{"formula": "chalcopyrite cadmium germanium diphosphide", "sg": "I-42d", "case": "interstitial hydrogen atom, in the growth that favours it most", "xc": "r2SCAN with HSE06 band edges", "remark": "further charges may be stable", "E_f(q = +1, E_F = E_VBM) [eV]": 0.64, "E_f(q = -1, E_F = E_VBM) [eV]": 3.29}
{"formula": "MgSnO3", "sg": "R3c", "case": "Al on Sn's site, in the growth that favours it most", "xc": "r2SCAN with HSE06 band edges", "E_f(q = +3, E_F = E_VBM) [eV]": 0.60}
{"formula": "8H-carborundum", "case": "nitrogen-for-carbon substitution, site 2b at 1/3 2/3 0.84, in the growth that favours it most", "xc": "r2SCAN with HSE06 band edges", "remark": "further charges may be stable", "E_f(q = +1, E_F = E_VBM) [eV]": -1.30, "E_f(q = 0, E_F = E_VBM) [eV]": 1.30}
{"formula": "tetragonal Cu4P8Si", "sg": "I4_1/a", "case": "arsenic-for-phosphorus substitution, site 16f at 0.09 0.14 0.37, in the growth that favours it most", "xc": "r2SCAN with HSE06 band edges", "E_f(q = 0, E_F = E_VBM) [eV]": 0.14}
{"formula": "Cu2CdSnTe2S2", "sg": "Fmm2", "case": "Mg on Cu's site, in the growth that favours it most", "xc": "r2SCAN+rVV10 with HSE06 band edges", "E_f(q = +1, E_F = E_VBM) [eV]": 0.60, "E_f(q = 0, E_F = E_VBM) [eV]": 1.15, "E_f(q = -1, E_F = E_VBM) [eV]": 2.36}
{"formula": "orthorhombic HgMg2S3", "sg": "Fdd2", "case": "nitrogen-for-sulfur substitution, site 16b at 0 0.25 0.37, in the growth that favours it most", "xc": "r2SCAN with HSE06 band edges", "remark": "further charges may be stable", "E_f(q = +3, E_F = E_VBM) [eV]": 2.50, "E_f(q = +2, E_F = E_VBM) [eV]": 2.74, "E_f(q = +1, E_F = E_VBM) [eV]": 3.42, "E_f(q = -1, E_F = E_VBM) [eV]": 5.00}
{"formula": "monoclinic BaIn2O4", "sg": "P2_1/m", "case": "indium interstitial, in the growth that favours it most", "xc": "r2SCAN with HSE06 band edges", "remark": "further charges may be stable", "E_f(q = +3, E_F = E_VBM) [eV]": -4.44}
{"formula": "Mg3Se2S", "sg": "Cc", "case": "interstitial Mg, in the growth that favours it most", "xc": "r2SCAN+rVV10 with HSE06 band edges", "E_f(q = +2, E_F = E_VBM) [eV]": -3.62}
{"formula": "monoclinic Ag3S2SbSe2", "sg": "C2", "case": "selenium on the sulfur site, in the growth that favours it most", "xc": "r2SCAN+rVV10 with HSE06 band edges", "E_f(q = +2, E_F = E_VBM) [eV]": 0.69, "E_f(q = 0, E_F = E_VBM) [eV]": -0.01}
{"formula": "tetragonal dialuminum trisulfide", "case": "silicon-for-aluminum substitution, site 8c at 0 0 0, in the growth that favours it most", "xc": "r2SCAN with HSE06 band edges", "remark": "further charges may be stable", "E_f(q = +1, E_F = E_VBM) [eV]": -0.56, "E_f(q = -1, E_F = E_VBM) [eV]": 3.98}
{"formula": "hexagonal Rb2Se2", "sg": "P-62m", "case": "nitrogen-for-selenium substitution, site 2e at 0 0 0.3, in the growth that favours it most", "xc": "r2SCAN+rVV10 with HSE06 band edges", "remark": "further charges may be stable", "E_f(q = +1, E_F = E_VBM) [eV]": 3.07, "E_f(q = 0, E_F = E_VBM) [eV]": 4.00}
{"formula": "rock-salt SrSe", "sg": "Fm-3m", "case": "Nd on Sr's site, in the growth that favours it most", "xc": "r2SCAN+rVV10 with HSE06 band edges", "remark": "further charges may be stable", "E_f(q = +1, E_F = E_VBM) [eV]": -2.30, "E_f(q = 0, E_F = E_VBM) [eV]": 0.71}